Computed values

Ag$_3$NiPd$_6$Se$_8$ (1$\bar{1}$0) surface in P1 by r2SCAN => surface energy 0.71 J/m2